Calculated properties

Crystal & Symmetry & Functional & Average volume per atom [Å3/atom] \\
\hline
Co5AlO8 & R-3m & r2SCAN+U & 9.5 \\